Computed values

Formula & Symmetry & Method & Result \\
\hline
Ga$_2$Ag$_9$Ca$_3$ & Immm & r2SCAN meta-GGA & principal EFG component V$_{zz}$ at the Ga site -4.71 ×10²¹ V/m²; (V$_{xx}$ − V$_{yy}$)/V$_{zz}$ at the Ga site 0.91; Ga NQCC (absolute value) 19.5 MHz; highest ν$_{NQR}$(Ga) 11.0 MHz \\
RhGaSr$_2$O$_5$ & Cmc2$_1$ & r2SCAN meta-GGA & principal EFG component V$_{zz}$ at the Ga site 6.37 ×10²¹ V/m²; (V$_{xx}$ − V$_{yy}$)/V$_{zz}$ at the Ga site 0.91; Ga NQCC (absolute value) 26.3 MHz; highest ν$_{NQR}$(Ga) 14.9 MHz; principal EFG component V$_{zz}$ at the Rh site -2.50 ×10²¹ V/m²; (V$_{xx}$ − V$_{yy}$)/V$_{zz}$ at the Rh site 0.42 \\
KH$_3$Se$_2$O$_6$ & Pbcn & r2SCAN+rVV10 & principal EFG component V$_{zz}$ at the K site -1.55 ×10²¹ V/m²; (V$_{xx}$ − V$_{yy}$)/V$_{zz}$ at the K site 0.04; K NQCC (absolute value) 2.26 MHz; highest ν$_{NQR}$(K) 1.13 MHz; principal EFG component V$_{zz}$ at the Se site -39.4 ×10²¹ V/m²; (V$_{xx}$ − V$_{yy}$)/V$_{zz}$ at the Se site 0.23 \\
KSb$_2$ & C2/m & r2SCAN+rVV10 & principal EFG component V$_{zz}$ at the K site -1.51 ×10²¹ V/m²; (V$_{xx}$ − V$_{yy}$)/V$_{zz}$ at the K site 0.20; K NQCC (absolute value) 2.21 MHz; highest ν$_{NQR}$(K) 1.11 MHz \\